With r2SCAN with HSE06 band edges, we obtain for As on P's site in CaIr2P2 [P3221] (in the growth that favours it most) a midgap formation energy of 0.20 eV.